Calculations on trigonal In₃GaTe₂Se₂ [P3m1, no. 156] (-0.8% axial strain in the [11-20] direction) with SevenNet-l3i5+D3(BJ) (machine-learned potential) yield a strain energy of 0.195 meV atom⁻¹ and a uniaxial normal stress (compression negative) of -0.250 GPa.
With PBE0, we obtain for zincblende cadmium telluride a magnetic moment of 0.00 μ_B/atom.
Calculations on trigonal PdZrSe₂ [P3m1, no. 156] with r²SCAN yield a theoretical density of 6.64 g/cc, an E_compound − E_competing phases of 145 meV atom⁻¹ and a cohesive energy of 4.77 eV per atom.
With r²SCAN, we obtain for monoclinic Li₆Nd₈Ti₁₆O₄₇ [Pm, no. 6] a theoretical density of 5.00 g/cc and an E_compound − E_competing phases of 51 meV atom⁻¹.
Calculations on Zr2SnS6 [P-31m] with r2SCAN+rVV10 yield an enthalpy of formation of -1.31 eV per atom.
With GGA-PBEsol, we obtain for Th2Pb [I4/mcm] a logarithmic average phonon frequency ω_log with spin-orbit coupling of 8.5 meV and a product λ⟨ω²⟩ of EPC constant and mean square phonon frequency (SOC included) of 30 meV².
Calculations on orthorhombic BaCoF₄ [Cmc2₁, no. 36] (double counting: following, kelvin: 600) with PBEsol+DMFT at 600 K, paramagnetic yield a PM-phase electronic gap within DMFT of 5.9 eV, a maximum single-axis long-lived local moment of the paramagnetic phase from DMFT of 2.9 Bohr magnetons and a largest instantaneous local magnetic moment along one axis from DMFT of 2.94 Bohr magnetons.
Calculations on tetragonal NaBa₂ [I4/mmm, no. 139] with GGA-PBE yield a volume of 56.4 A^3/atom.
With r²SCAN, we obtain for trigonal Cs₄K₂Pd₃C₆ [P31m, no. 157] a theoretical density of 3.99 g/cc, an E_compound − E_competing phases of 16 meV atom⁻¹ and a cohesive energy of 4.20 eV per atom.
Calculations on Hg3GeF6 [R-3] with HSE yield a calculated band gap of 2.92 eV.
Calculations on triclinic MgV₃O₆ [P1, no. 1] with r2SCAN+U yield an E_compound − E_competing phases of 27 meV atom⁻¹.
With MACE-MPA-0 (machine-learned potential), we obtain for L12 Ni₃Ge [Pm-3m, no. 221] (+1.6% axial strain in the [111] direction) a volume of 11.5 A^3/atom.
Calculations on a neutral C interstitial in Mo2N [P63/mmc] (24-atom cell) with AM05 yield a DOS within ~0.4 eV of EF of 0.525 states/eV per atom.
Calculations on orthorhombic La₃YI₂O₁₂Cl₂ [P2₁2₁2, no. 18] (compare: mixture) with GGA-PBEsol yield a volume calculated with the PBEsol functional of 15.43 A^3/atom and a PBEsol formation enthalpy ΔHf at 0 K of -2.055 eV per atom.
Calculations on a (10-10)-oriented surface of hexagonal Hf₃As₂S₃ [P-62m, no. 189] (thickness t = 6.2 Å) with r²SCAN (remark: doubtful: it includes the strain energy of another functional's geometry) yield a specific surface energy of 1.71 J/m2.
With PBE, we obtain for CoSi2 on Si, type B, 1/3 P in plane 2, doped to 2.05 × 10²⁰ cm⁻³ an n-type barrier height φBn of 0.0893 eV, an interfacial separation energy of 2.61 J/m2, a Fermi-level penetration into the slab's own bands of 0.00 eV and a log₁₀ ρc,n of -9.18 Ω cm².